Task: estimate the r2SCAN+rVV10 result for RbMgUTe₃ (P2₁/m).
Answer: electron mass parallel to the b-axis 0.20 mₑ, effective mass of electrons at an angle of 2° to the crystallographic a axis 0.65 mₑ and m_e* at 2° from the ab-plane normal 5.1 mₑ

Task: estimate the r2SCAN+rVV10 result for Ag2GaAlTe4 (I-4) (at 300 K).
Answer: frequency below which phonons contribute 50% of κ_L in 100 nm grains 33 cm⁻¹ and frequency below which phonons contribute 90% of κ_L in 100 nm grains 84 cm⁻¹

Q: What does r2SCAN+U shifted to the HSE06 gap give for Sr2LuCrO6 (C2/m)?
A: The b-axis refractive index at 589 nm is 2.48, the RI at 589 nm (20° from the c axis) is 2.57 and the 589 nm refractive index along an indicatrix axis inclined at 56° to a is 2.78.

Q: What does r²SCAN give for TaVGeC (P-6m2)?
A: The average Bader volume per Ta atom is 12.8 Å³, the average Bader volume per V atom is 9.1 Å³, the average Bader volume per Ge atom is 18.9 Å³ and the average Bader volume per C atom is 11.2 Å³.